## Bi2 Sc6 Si1 in P-62m
DFT-r2SCAN results
formation enthalpy: -0.68 eV/atom

## Eu4N2HBr in R-3m
DFT-r2SCAN results
optical reflectivity R at 450 nm: 21 %
optical reflectivity R at 550 nm: 18 %
optical reflectivity R at 633 nm: 15 %
optical reflectivity R at 650 nm: 14 %

## As1 In1 Se1 Zn1 in R3m, p-type carriers
HSE06 with spin–orbit coupling results
thermopower at 300 K for a doping level of 1e+18 cm⁻³: 355 μV/K
thermopower at 300 K for a doping level of 1e+19 cm⁻³: 179 μV/K
thermopower at 300 K for a doping level of 1e+20 cm⁻³: 81 μV/K
thermopower at 300 K for a doping level of 1e+21 cm⁻³: 31 μV/K

## Au2 Fe1 Sc3 in P4/mmm
DFT-r2SCAN results
electric field gradient (EFG) Vzz at iron nuclei: 1.40 ×10²¹ V/m²
ηQ(Fe): 0.00